Within DD-RSH-CAM, an O vacancy in monazite-type bismuth phosphate (site 4e at 0.41 0.2 0.12) (remark: further charges may be stable) is found to have a transition level ε(+2/0) measured from the VBM of 4.32 eV and a transition level ε(+2/0) measured down from the CBM of 2.16 eV.